First-principles data

crystal  space group  method  remark  result  experiment
NaScPuCl6  P-31c  r2SCAN+U  -  distance to the convex hull 29 meV/atom; theoretical density 3.54 g cm⁻³  -
Li₄Cr₃V₃O₁₂  P1̄, no. 2  r2SCAN+U  -  distance to the convex hull 61 meV/atom; theoretical density 4.15 g cm⁻³  -
KCuThSe₃  Cmcm, no. 63  r2SCAN+rVV10  -  distance to the convex hull 0.0 meV/atom; cohesive energy of the solid 4.78 eV per atom; theoretical density 5.84 g cm⁻³; SOC-corrected formation energy -1.528 eV per atom  -
La₅NiAg₂  Pbam, no. 55  r²SCAN  -  distance to the convex hull 33 meV/atom; cohesive energy of the solid 3.94 eV per atom; theoretical density 6.63 g cm⁻³  -
olivine-type Mg₂SnS₄  -  r²SCAN  -  distance to the convex hull 10 meV/atom; cohesive energy of the solid 3.80 eV per atom; theoretical density 3.21 g cm⁻³; SOC-corrected formation energy -1.157 eV per atom  density 3.237 g/cm³ (orthorhombic, single crystal, calculated from X-ray cell)
Cs2SnSb2S6  P-3  r2SCAN+rVV10  -  distance to the convex hull 0.0 meV/atom; cohesive energy of the solid 3.45 eV per atom; theoretical density 4.12 g cm⁻³; SOC-corrected formation energy -0.804 eV per atom  -
C₁₀H₁₉Cl₂N₅O₂  P1̄, no. 2  r2SCAN+rVV10  -  distance to the convex hull 133 meV/atom; cohesive energy of the solid 4.40 eV per atom; theoretical density 1.51 g cm⁻³  -
IrPTe  Pmn21  r²SCAN  -  distance to the convex hull 46 meV/atom; cohesive energy of the solid 4.80 eV per atom; theoretical density 10.08 g cm⁻³; SOC-corrected formation energy -0.527 eV per atom  -
LiAl(SeO4)2  C2/m  r²SCAN  -  distance to the convex hull 10 meV/atom; cohesive energy of the solid 4.20 eV per atom; theoretical density 3.83 g cm⁻³  -
RaPu(PO4)2  C2/c  r2SCAN+U  -  distance to the convex hull 0.0 meV/atom; theoretical density 6.81 g cm⁻³  -
Ba6Y2Al4O15  P2/c  r²SCAN  -  distance to the convex hull 0.0 meV/atom; cohesive energy of the solid 6.19 eV per atom; theoretical density 5.27 g cm⁻³  Ba6Y2Al4O15 (phase not stated): density 5.29 g/cm³ (theoretical full density)
Er₂CdS₄ spinel  -  r²SCAN  4f levels left out  distance to the convex hull 0.0 meV/atom; theoretical density 5.51 g cm⁻³  density 5.47 g/cm³ (spinel, X-ray density)
K₂CaMg₅Si₈O₂₂(OH)₂  C2, no. 5  r²SCAN  -  distance to the convex hull 0.0 meV/atom; cohesive energy of the solid 5.83 eV per atom; theoretical density 3.01 g cm⁻³  -
RbK2TcO4  I-42m  r²SCAN  -  distance to the convex hull 10 meV/atom; cohesive energy of the solid 4.22 eV per atom; theoretical density 3.52 g cm⁻³  -
Rb₄KNp₃O₁₂  Im3̄m, no. 229  r²SCAN  -  distance to the convex hull 0.0 meV/atom; cohesive energy of the solid 5.25 eV per atom; theoretical density 6.32 g cm⁻³; SOC-corrected formation energy -2.740 eV per atom  -
AgPF6  R-3  r²SCAN  -  distance to the convex hull 0.0 meV/atom; cohesive energy of the solid 3.89 eV per atom; theoretical density 4.09 g cm⁻³  -